{"compound": "SmMoO4F", "space_group": "P21/c, no. 14", "method": "HSE06", "remark": "4f moments left out", "magnetization M [Bohr magnetons per atom]": 0.00}
{"compound": "Co23B6", "space_group": "Fm-3m, no. 225", "method": "r2SCAN", "magnetization M [Bohr magnetons per atom]": 1.19}
{"compound": "PuMg2CrH8", "space_group": "P-3m1, no. 164", "method": "r2SCAN", "magnetization M [Bohr magnetons per atom]": 0.33}
{"compound": "CuPdO2", "space_group": "Pmmm, no. 47", "method": "r2SCAN", "magnetization M [Bohr magnetons per atom]": 0.00}